{"compound": "PbSnSSe", "space_group": "Cm", "method": "SevenNet-0 (machine-learned potential)", "conventional cell volume (Z = 2) [Å³]": 220.8}
{"compound": "TiNbSn2As2", "space_group": "#99", "method": "BEEF-vdW", "conventional cell volume (Z = 1) [Å³]": 122.4, "volume per atom [Å³]": 20.41}
{"compound": "Y2HfAs3", "space_group": "#139", "method": "r2SCAN", "conventional cell volume (12 atoms) [Å³]": 272.8}
{"compound": "GeGa2Se2Te2", "space_group": "I-4m2", "method": "r2SCAN", "conventional cell volume (14 atoms) [Å³]": 346.3}